| compound | method | share of the positive part of the expansion at 300 K that modes with a negative Grüneisen parameter cancel, by r2SCAN [%] | mean linear thermal expansion at 300 K in the full quasi-harmonic approximation by r2SCAN [10⁻⁶/K] |
|---|---|---|---|
| cubic Laves phase CaNi2 | r²SCAN | 0.00 | 15.9 |